Simulation summary

GGA-PBEsol gives I6In2LaRb (#146) a cell volume (hexagonal axes) of 1414 Å³ and a number of atoms in the cell of 30.

LDA gives AlAsBi3Ga2In (#8) a cell volume of 477.0 Å³ and a number of atoms in the cell of 16.

r²SCAN gives MgPd2Sb (Fm-3m) a cell volume (Z = 4) of 273.2 Å³.

GGA-PBE predicts that Cs2NaGaAs2 (Ibam) has a cell volume of 791.8 Å³ and a number of atoms in the cell of 24.